Crystal & Space group & Case & Method & Remark & Result & experiment \\
\hline
Sr₄Pd₉Ag₄H₂ & R3̄m, #166 & - & r2SCAN & - & volume 18.9 Å³/atom & - \\
hexagonal close-packed Zn & - & - & r2SCAN & - & resistivity from phonons at 300 K (in the basal plane) 7.888 μΩ cm; resistivity from phonons at 300 K (along c) 10.42 μΩ cm; electron-phonon coupling constant λ 0.636; electrons' mean free path at 300 K 11.85 nm & resistivity 5.9 μΩ cm (hexagonal, single crystal, in the basal plane, 298 K), resistivity 5.83 μΩ cm (single crystal, along c, 273 K), electron–phonon coupling constant 0.38 (by McMillan's formula, from measured Tc with mu* = 0.13) \\
cubic SrF2 & Fm-3m & (111) surface, 13.2 Å film & HSE06@PBE & - & surface electron affinity 1.06 eV & - \\
TiAl3-type NbGa₃ & - & (001) plane strained biaxially by -0.75% & PBEsol & - & phonon-limited resistivity at 300 K 22.1 μΩ cm & - \\
LaFeI₅Br & P1, #1 & - & r2SCAN+U+rVV10 & - & volume 39.7 Å³/atom & - \\
Ca2N & R-3m & +1.5% biaxial strain in the (0001) plane & revPBE & - & lowest optical phonon at the zone centre (negative if imaginary) 160.6 cm⁻¹ & - \\
TcSO₆F & P2₁/c, #14 & - & r2SCAN+rVV10 with independent particles and HSE06's gap, where absorption reaches 1 per μm & by direct transitions alone, 0.05 eV above the indirect gap & photon energy at which absorption reaches 1 per μm 4.43 eV & - \\
Na₇CdBC₅₇ & P1, #1 & - & r2SCAN & - & volume 11.2 Å³/atom & - \\
GeIBr & Pnma, #62 & - & r2SCAN & - & electronic permittivity 5.89 & - \\
ZrTaN3 & R3c & - & r2SCAN & - & density 8.61 g/cm³; cohesive energy 7.08 eV/atom & - \\
Rb₂MnBr₅ & P4/mmm, #123 & - & r2SCAN+U & - & largest atomic moment 2.01 μB; magnetisation 0.08 T & - \\
CdCl2-type NiCl₂ & - & - & r2SCAN+U+rVV10 fit to orders & - & magnon bandwidth by the fit to orders 31 meV; Curie-Weiss temperature by the fit to orders 64 K; magnon speed by the fit to orders 1.1 km/s & Curie-Weiss temperature 68.2 K \\